crystal & space group & theory & result \\
\hline
Al$_{4}$PtNi & P2/m, monoclinic & HSE06 & volume of the unit cell 84.81 Å³; number of formula units Z 1 \\
Cu$_{2}$ZnSnSe$_{2}$S$_{2}$ & Fmm2, orthorhombic & r²SCAN+rVV10 & volume of the unit cell (Z = 4) 675.2 Å³; volume per atom 21.10 Å³ \\
Li2MgCl4 & Cmmm & PBEsol & volume of the unit cell (Z = 2) 267.1 Å³ \\
Sr$_{2}$Ca$_{2}$Sb$_{2}$S & I4/mmm, tetragonal & r2SCAN & volume of the unit cell 463.7 Å³; number of formula units Z 2 \\
MgAu2Sn & P4/mmm & HSE06 & volume of the unit cell 77.15 Å³; number of atoms in the cell 4; volume per atom 19.29 Å³ \\
YMgCu4 & P63mc & r2SCAN & volume of the unit cell 184.1 Å³; number of atoms in the cell 12 \\
2H-WS2 & P63/mmc & LDA & volume of the unit cell 101.4 Å³; number of formula units Z 2; volume per atom 16.90 Å³ \\
Ag$_{4}$In$_{4}$Se$_{3}$S$_{5}$ & P1, triclinic & PBEsol & volume of the unit cell 401.1 Å³; number of atoms in the cell 16 \\
In$_{2}$Al$_{2}$BP$_{5}$ & Cm, monoclinic & PET-MAD-S 1.6 (machine-learned potential) & volume of the unit cell (20 atoms) 406.3 Å³ \\
MgZnGa & I4mm, tetragonal & r2SCAN & volume of the unit cell 105.8 Å³; number of formula units Z 2 \\
Mo$_{4}$ZnSiC$_{2}$ & P-6m2, hexagonal & r2SCAN & volume of the unit cell (Z = 1) 104.0 Å³ \\
magnesium telluride (MgTe) & R-3m, rhombohedral & r²SCAN+rVV10 & volume of the unit cell (hexagonal axes) 439.1 Å³; number of atoms in the cell 12; volume per atom 36.59 Å³ \\
Rb3CuMn2Cl9 & C2/m & r²SCAN+U & volume of the unit cell 752.1 Å³; number of formula units Z 2 \\
La3Al4Si6 & P-3m1 & r2SCAN & volume of the unit cell 282.9 Å³; number of formula units Z 1 \\
MgZn6O7 & Imm2 & MACE-MPA-0 (machine-learned potential) & volume of the unit cell (Z = 2) 346.8 Å³; volume per atom 12.39 Å³ \\
Zn2AuAlSe4 & I-42m & r2SCAN & volume of the unit cell 374.9 Å³; number of formula units Z 2 \\